GeGaAsS [P3m1]; rev-vdW-DF2; unit-cell volume: 92.84 Å³; number of formula units Z: 1